Computed values

Rh2MnSi in P4/mmm, no. 123 by r2SCAN meta-GGA => avg. Bader vol. (Rh) 16.5 Å3, avg. Bader vol. (Mn) 11.4 Å3, avg. Bader vol. (Si) 8.9 Å3
TiIrIn in C2/m by r2SCAN meta-GGA => avg. Bader vol. (Ti) 9.6 Å3, avg. Bader vol. (Ir) 26.1 Å3, avg. Bader vol. (In) 20.8 Å3
ordered LaMg1.5Zn0.5 in R-3m, no. 166 by r2SCAN meta-GGA => avg. Bader vol. (La) 29.8 Å3, avg. Bader vol. (Mg) 17.4 Å3, avg. Bader vol. (Zn) 35.9 Å3
Ca3YCo8P8 in P4/mmm, no. 123 by r2SCAN meta-GGA => avg. Bader vol. (Ca) 11.9 Å3, avg. Bader vol. (Y) 13.7 Å3, avg. Bader vol. (Co) 11.6 Å3, avg. Bader vol. (P) 17.0 Å3
lithium borocarbide (LiBC) in P63/mmc, no. 194 by r2SCAN meta-GGA => avg. Bader vol. (Li) 3.0 Å3, avg. Bader vol. (B) 3.4 Å3, avg. Bader vol. (C) 16.4 Å3
EuCrF6 in Fm-3m, no. 225 by r2SCAN+U => avg. Bader vol. (Eu) 15.7 Å3, avg. Bader vol. (Cr) 7.4 Å3, avg. Bader vol. (F) 16.6 Å3
Ba2InSnS5 in Cmc21, no. 36 by r2SCAN+rVV10 => avg. Bader vol. (Ba) 26.1 Å3, avg. Bader vol. (In) 18.0 Å3, avg. Bader vol. (Sn) 19.0 Å3, avg. Bader vol. (S) 29.8 Å3
CsLiPdF6 in P312, no. 149 by r2SCAN meta-GGA => avg. Bader vol. (Cs) 36.5 Å3, avg. Bader vol. (Li) 3.0 Å3, avg. Bader vol. (Pd) 10.4 Å3, avg. Bader vol. (F) 15.7 Å3
NaMgGaF6 in P-31c, no. 163 by r2SCAN meta-GGA => avg. Bader vol. (Na) 8.4 Å3, avg. Bader vol. (Mg) 4.5 Å3, avg. Bader vol. (Ga) 6.5 Å3, avg. Bader vol. (F) 15.2 Å3
Eu2Pt3CuSi4 in P-4m2, no. 115 by r2SCAN meta-GGA => avg. Bader vol. (Eu) 17.7 Å3, avg. Bader vol. (Pt) 24.3 Å3, avg. Bader vol. (Cu) 14.3 Å3, avg. Bader vol. (Si) 13.2 Å3
Ta2Pt3Se8 in Pbam by r2SCAN meta-GGA => avg. Bader vol. (Pt) 20.0 Å3, avg. Bader vol. (Ta) 12.8 Å3, avg. Bader vol. (Se) 27.2 Å3
C12H20Cl2ORuS in P-1, no. 2 by r2SCAN+rVV10 => avg. Bader vol. (Ru) 14.1 Å3, avg. Bader vol. (H) 6.2 Å3, avg. Bader vol. (C) 9.5 Å3, avg. Bader vol. (O) 17.6 Å3, avg. Bader vol. (S) 10.5 Å3, avg. Bader vol. (Cl) 31.0 Å3
Fe3Al2Si in P63/mmc, no. 194 by r2SCAN meta-GGA => avg. Bader vol. (Fe) 14.2 Å3, avg. Bader vol. (Al) 8.5 Å3, avg. Bader vol. (Si) 15.3 Å3
Cs2MnP2Se6 in P21/c by r2SCAN+rVV10 => avg. Bader vol. (Cs) 37.9 Å3, avg. Bader vol. (Mn) 12.9 Å3, avg. Bader vol. (P) 14.2 Å3, avg. Bader vol. (Se) 35.1 Å3
Ta2Mo in P4/mmm by r2SCAN meta-GGA => avg. Bader vol. (Ta) 16.7 Å3, avg. Bader vol. (Mo) 17.9 Å3
Zr2Pt2Ag in P4/mbm, no. 127 by r2SCAN meta-GGA => avg. Bader vol. (Zr) 13.4 Å3, avg. Bader vol. (Pt) 23.6 Å3, avg. Bader vol. (Ag) 21.1 Å3
La2Rh6Sb in C2/m by r2SCAN meta-GGA => avg. Bader vol. (La) 20.2 Å3, avg. Bader vol. (Rh) 18.3 Å3, avg. Bader vol. (Sb) 20.2 Å3
AgIn2 in I41/amd, no. 141 by r2SCAN meta-GGA => avg. Bader vol. (Ag) 20.2 Å3, avg. Bader vol. (In) 23.7 Å3
MoSi in P4/nmm by r2SCAN meta-GGA => avg. Bader vol. (Mo) 14.8 Å3, avg. Bader vol. (Si) 13.1 Å3
LaPt2GaSi in P4/nmm by r2SCAN meta-GGA => avg. Bader vol. (La) 20.7 Å3, avg. Bader vol. (Pt) 23.8 Å3, avg. Bader vol. (Ga) 14.1 Å3, avg. Bader vol. (Si) 12.3 Å3
ordered Ga0.5Al0.5Br2 in Pnna, no. 52 by r2SCAN+rVV10 => avg. Bader vol. (Ga) 24.5 Å3, avg. Bader vol. (Al) 5.3 Å3, avg. Bader vol. (Br) 38.4 Å3
Fr2PdF4 in P4/mmm, no. 123 by r2SCAN meta-GGA => avg. Bader vol. (Fr) 39.3 Å3, avg. Bader vol. (Pd) 20.3 Å3, avg. Bader vol. (F) 16.0 Å3
Ti3PtC in Imma, no. 74 by r2SCAN meta-GGA => avg. Bader vol. (Ti) 9.7 Å3, avg. Bader vol. (Pt) 28.7 Å3, avg. Bader vol. (C) 13.2 Å3
GaPO2S2 in C2, no. 5 by r2SCAN meta-GGA => avg. Bader vol. (Ga) 11.1 Å3, avg. Bader vol. (P) 6.0 Å3, avg. Bader vol. (O) 16.4 Å3, avg. Bader vol. (S) 30.9 Å3